{"formula": "Zr2S3", "sg": "C2/m", "xc": "PBEsol", "unit cell volume [Å³]": 393.0, "number of formula units Z": 4}
{"formula": "magnesium beryllium fluoride MgBe2F6", "sg": "C2, no. 5", "xc": "r2SCAN0", "unit cell volume [Å³]": 229.5, "number of formula units Z": 2}
{"formula": "SrCaO2", "sg": "P-6m2", "xc": "rigid-ion Morse (force field)", "unit cell volume (4 atoms) [Å³]": 61.37, "volume per atom [Å³]": 15.34}
{"formula": "Ca2C6P", "sg": "R-3m, no. 166", "xc": "r2SCAN+rVV10", "unit cell volume (hexagonal axes) [Å³]": 738.2, "number of formula units Z": 6}